Within r²SCAN, rhombohedral La₂Zn₁₂Al₅ (R3̄m) is found to have a ħω_p of 4.18 eV, an RMS Fermi velocity of 5.74 ×10⁵ m/s, a ρ·λ of 17.6 ×10⁻¹⁶ Ω m², a minimum unscreened plasma frequency of 4.13 eV, a largest intraband plasma frequency of 4.29 eV and a ρλ along the most favorable axis of 16.5 ×10⁻¹⁶ Ω m².
Within HSE06, monoclinic Cs₃Sm₂AcSe₆ (C2/m) (remark: 4f levels left out) is found to have a calculated energy band gap of 2.8 eV.
Al(111) (Fm3̄m) on a Mg₂PN₃(100) (Cmc2₁) substrate, lattice match 2 was studied in r²SCAN+rVV10, where its shortest interfacial contact distance equals 2.04 Å and its interfacial dipole energy equals 2.70 eV.
trigonal NaCaLaBr₆ (P3) was studied in HSE06, where its E_f equals -2.1 eV/atom.
Within r²SCAN+rVV10, hexagonal AlSe (aluminium monoselenide) (P6₃/mmc) (at a temperature of 600 K) is found to have a percentage ratio of third-order to harmonic forces under classical thermal sampling of 23, a four-phonon share of heat-carrying phonon scattering in per cent of 21 and a tunnelling contribution as a percentage of thermal conductivity of 1.
tetragonal In₃SnTe₄ (I4/mmm) was studied in r²SCAN+rVV10, where its E_f equals -0.4 eV/atom.
triclinic ZnAl₂SeS₃ (P1) was studied in HSE06, where its calculated energy band gap equals 3.9 eV.
the Bi₂Al₄O₉(010) (Pbam)/La₂Si₂O₇(011) (P2₁/c) interface was studied in r²SCAN+rVV10 with HSE06 band edges, where its E_v(Bi₂Al₄O₉) - E_v(La₂Si₂O₇) equals 0.08 eV and its E_c(Bi₂Al₄O₉) - E_c(La₂Si₂O₇) equals -3.01 eV.
orthorhombic Ti₂NbSi₆ (C222) was studied in PBEsol, where its E_f equals -0.7 eV/atom.
Within r²SCAN shifted to the HSE06 gap, rhombohedral Tl₃(B₁₂H₁₂)Cl (R3̄m) is found to have a RI (long-wavelength limit) of 2.02, an ion-clamped dielectric constant of 4.06, a n(589 nm) of 2.07, a birefringence Δn at long wavelengths of 0.011, a birefringence value (Δn) at λ = 589 nm of 0.012 and an Abbe value of 27.
LiCu2F6 (P42/mnm) was studied in r²SCAN, where its mean Bader basin volume V_Bader of Li equals 2.9 Å3, its mean Bader basin volume V_Bader of Cu equals 7.7 Å3 and its mean Bader basin volume V_Bader of F equals 12.7 Å3.
Within r²SCAN+rVV10, C16H20N4O4 (P-1) is found to have a convex hull distance ΔE_hull of 172 meV atom⁻¹, an E_coh per atom of 4.82 eV/atom and a D_calc of 1.39 g/cc.
A (113)-oriented surface of monoclinic Co₃Ni₈ (C2/m) (Co₃Ni₈ termination above Co₃Ni₈) was studied in r²SCAN, where its outward displacement of the outermost Ni atoms relative to the slab centre equals -0.03 Å and its outward displacement of the outermost Co atoms relative to the slab centre equals -0.05 Å.
Within r²SCAN, a (103)-oriented surface of tetragonal ordered IrGa₀.₇₅Al₀.₂₅ (P4/mmm) is found to have a WF of 4.8 eV.
triclinic Ge₄RuP₄ (P1) (biaxially strained by +3% in the (001) plane) was studied in DD-r²SCANH, where its calculated direct band gap equals 1.658 eV.
Within r²SCAN+U, monoclinic Y₂VO₅ (C2/c) (at a temperature of 300 K) is found to have a C_V of 2.30 MJ/(m³ K).